First-principles data

According to an optimally tuned hybrid (PBE-based, with a spin-orbit correction), WPo3O9 (R-3) has a calculated direct–fundamental bandgap difference (optimally tuned hybrid functional) of 0.09 eV.